Simulation summary

| compound | space group | functional | ε_1 at 633 nm | imaginary relative permittivity (2nk) at 633 nm |
|---|---|---|---|---|
| SrPdSn | C2/m, monoclinic | r2SCAN | -5.1 | 12 |
| V2CrMn | F-43m, cubic | r2SCAN | 11 | 27 |